First-principles data

compound & symmetry & system & method & remark & result \\
\hline
Pd$_3$Ag$_2$Sb$_2$ & R-3m & - & r2SCAN meta-GGA & metallic, and in good metals electrons carry most of the heat & ratio of bulk modulus to shear modulus 6.37; compressional wave velocity 3.59 km/s; transverse speed of sound 1.29 km/s; average elastic wave velocity v$_m$ 1.47 km/s; characteristic Debye temperature Θ 166 K; glass limit of κ$_{lat}$ 0.50 W m⁻¹ K⁻¹ \\
LaPdGa$_2$Al & I-4m2 & - & r2SCAN meta-GGA & - & bare conduction-electron plasma energy E$_p$ 4.57 eV; minimum unscreened ħω_p over polarizations 4.44 eV; lowest bulk plasmon energy 13.72 eV; opaque-surface solar absorptance α$_{sol}$ 44 %; fraction of daylight transmitted by a 10-nm-thick film 27 %; spectral width of the indefinite-permittivity range 0.00 eV \\
baddeleyite-type NbON & P21/c & interstitial N & HSE06 hybrid DFT & further charges may be stable & (+3/+1) CTL above the VBM 0.78 eV; (+3/+1) CTL below the CBM 1.99 eV; (+1/−1) CTL above the VBM 1.71 eV; (+1/−1) CTL below the CBM 1.05 eV \\
RbSr$_2$F$_6$ & Fmmm & - & r2SCAN meta-GGA & - & partial DOS of Sr 4d states at E$_F$ per eV and Sr atom 0.006; partial DOS of F 2p states at E$_F$ per eV and F atom 0.37 \\
MnSnF4 & P-1 & (1-10) surface, ending in half a plane of Sn2F2 over F, from the bulk band edges & r2SCAN+U & - & surface electron affinity 2.7 eV \\
Bi$_2$GeO$_5$ & Cmc2$_1$ & mobile electrons & HSE06 with spin–orbit coupling & - & S at carrier concentration 1e+18 cm⁻³ and T = 300 K -445 μV/K; S at carrier concentration 1e+19 cm⁻³ and T = 300 K -252 μV/K; S at carrier concentration 1e+20 cm⁻³ and T = 300 K -97 μV/K; S at carrier concentration 1e+21 cm⁻³ and T = 300 K -14 μV/K \\
Sr$_4$HfO$_6$ & R-3c & neutral interstitial H (H$_{i}$), 44-site supercell & PBEsol0 & - & calculated energy separation between the highest filled and lowest empty states 0.000 eV \\
Ca2Cu3O5 & Cmmm & - & r2SCAN meta-GGA & - & ratio of bulk modulus to shear modulus 2.29; compressional wave velocity 6.39 km/s; transverse speed of sound 3.36 km/s; average elastic wave velocity v$_m$ 3.76 km/s; characteristic Debye temperature Θ 492 K; glass limit of κ$_{lat}$ 1.4 W m⁻¹ K⁻¹ \\
CaIrF$_6$ & Fm-3m & - & HSE06 hybrid DFT & - & calculated lowest direct bandgap 1.99 eV \\
Cd4TeSe2S & I-42m & V on Cd's site & the study of a defect in HSE06 (with r2SCAN+rVV10's lattice and size correction) & - & depth of the defect donor level from the conduction band edge (HSE06 hybrid functional) 0.45 eV; distance of the deepest charge transition level from the closer band edge, calculated with HSE06 0.45 eV \\
calcium ferrite-type CaAl$_2$O$_4$ & Pnma & mobile electrons & HSE06 with spin–orbit coupling & - & maximum PF/τ at room temperature 5.0 ×10¹⁰ W/(m K² s); maximum PF/τ at 600 K 14 ×10¹⁰ W/(m K² s); maximum PF/τ at 900 K 25 ×10¹⁰ W/(m K² s) \\
Y3PO3 & C2/m & holes & HSE06 with spin–orbit coupling & - & S at carrier concentration 1e+18 cm⁻³ and T = 300 K 557 μV/K; S at carrier concentration 1e+19 cm⁻³ and T = 300 K 359 μV/K; S at carrier concentration 1e+20 cm⁻³ and T = 300 K 170 μV/K; S at carrier concentration 1e+21 cm⁻³ and T = 300 K 44 μV/K \\
amorphous Sn57In20Ga14Zn9 oxide & - & - & r2SCAN+rVV10 & a learned potential made the glass & mass density 6.54 g/cc \\
ScAlO3 & P21/m & holes & HSE06 with spin–orbit coupling & - & S at carrier concentration 1e+18 cm⁻³ and T = 300 K 749 μV/K; S at carrier concentration 1e+19 cm⁻³ and T = 300 K 550 μV/K; S at carrier concentration 1e+20 cm⁻³ and T = 300 K 354 μV/K; S at carrier concentration 1e+21 cm⁻³ and T = 300 K 167 μV/K \\
Lu$_2$ScSn$_3$O$_6$ & C2/m & - & optPBE-vdW & - & electronic density of states near the Fermi level (within about 0.4 eV) 0.131 states/eV per atom; alloy formation enthalpy from the R-3m parent compounds ScSnO$_2$ and LuSnO$_2$ 3.554 meV/atom \\
Ge(110) [Fd-3m] with a V$_2$C(110) [Pbcn] overlayer & - & - & r2SCAN+rVV10 & this method failed a lab check: work of separation & work of separation 4.48 J/m2 \\
CaPd$_6$As$_4$ & P-6m2 & - & r2SCAN meta-GGA & metallic, and in good metals electrons carry most of the heat & ratio of bulk modulus to shear modulus 4.52; compressional wave velocity 4.42 km/s; transverse speed of sound 1.83 km/s; average elastic wave velocity v$_m$ 2.07 km/s; characteristic Debye temperature Θ 240 K; glass limit of κ$_{lat}$ 0.68 W m⁻¹ K⁻¹ \\
KTlPdBr$_4$ & Pmmm & - & r2SCAN+rVV10 & - & distance to the convex hull 7 meV/atom; cohesive energy E$_c$ 2.97 eV atom⁻¹; ρ 4.81 g/cc; DFT+SOC formation energy -0.988 eV atom⁻¹ \\
(H$_3$O)Zr$_2$(PO$_4$)$_3$ & C2 & - & r2SCAN meta-GGA & - & distance between the nearest hydrogen and oxygen atoms 0.97 Å; distance between the nearest phosphorus and oxygen atoms 1.52 Å; distance between the nearest zirconium and oxygen atoms 2.03 Å \\
ScZrNi4In2 & P-6m2 & - & r2SCAN meta-GGA & - & ρλ along the worst axis 14.0 ×10⁻¹⁶ Ω m² \\
SrSnSi$_3$O$_9$ & P-6c2 & - & r2SCAN meta-GGA & - & electron DOS effective mass 0.51 m₀; conduction band effective density of states N$_c$ at room temperature 9e+18 cm^-3; CB1–CB2 separation 1.58 eV; effective mass of a hole (m*$_h$) 3.6 m₀; hole density-of-states effective mass 7.9 m₀; valence band effective density of states N$_v$ at room temperature 5.6e+20 cm^-3 \\
In$_2$TeS$_2$ & I4$_1$md & - & r2SCAN+rVV10 & - & band center ε_5p − E$_{VBM}$ of occupied Te states -1.20 eV; n(S 3p) per atom summed over filled states 4.6; band center ε_3p − E$_{VBM}$ of occupied S states -2.44 eV \\
NaLiTl2Cl8 & I-4 & - & r2SCAN+rVV10 & - & m$_h$* (ab plane) 3.3 m₀; c-axis hole mass m$_h$,c 22 m₀ \\
InNbTeO5(TeO3) & Pca21 & neutral In vacancy, In-rich & r2SCAN meta-GGA & - & formation energy before relaxation 10.26 eV; total magnetic moment change ΔM 1 μB \\
PbSn$_4$Se$_5$ & R-3m & - & HISS & - & average volume per atom 27 Å3/atom \\
Zr2CdIn & Cmmm & (021) surface & r2SCAN meta-GGA & - & molecular NH$_3$ adsorption energy (DFT, r2SCAN) -1.07 eV \\
Ga$_2$PdSc$_4$Zn & R$\bar{3}$m & (11$\bar{2}$0) face, 11.7 Å thick & r2SCAN+D3(BJ)-ATM & - & electronic density of states near the Fermi level (within about 0.2 eV) 0.610 states/eV per atom \\
InAl$_3$AsSb$_3$ & Cm & external pressure of 2 GPa & PET-OMat-S (machine-learned potential) & - & lowest zone-center optical phonon frequency (negative if imaginary) 30.44 cm-1 \\
K$_4$ZnP$_2$ & R-3m & mobile electrons & HSE06 with spin–orbit coupling & - & maximum PF/τ at room temperature 2.2 ×10¹⁰ W/(m K² s); maximum PF/τ at 600 K 6.1 ×10¹⁰ W/(m K² s); maximum PF/τ at 900 K 11 ×10¹⁰ W/(m K² s) \\
Ruddlesden–Popper Li$_2$SrTa$_2$O$_7$ & I4/mmm & - & r2SCAN meta-GGA & - & incompressibility 121 GPa \\
YBi7Au4O18 & P1 & - & r2SCAN meta-GGA & - & ρ 9.57 g/cc; ΔE vs. competing phases 20 meV/atom; cohesive energy E$_c$ 3.99 eV atom⁻¹ \\
LaNiGa & P2$_1$/c & - & r2SCAN+rVV10 & - & E$_f$ -0.6 eV atom⁻¹ \\